Ba₃As₂S₇ in C2/c by r2SCAN+rVV10 → electrons per atom (filled shells, Ba 5p) 6.0, band centre from the valence band top (filled shells, Ba 5p) -11.87 eV, electrons per atom (filled shells, As 4s) 1.8, band centre from the valence band top (filled shells, As 4s) -10.07 eV, electrons per atom (filled shells, As 4p) 2.8, electrons per atom (filled shells, S 3p) 4.8